Calculated properties

Task: estimate the HSE06 result for tetragonal Ru4Zn3Sn (I4/mmm).
Answer: volume per atom 14.1 A^3/atom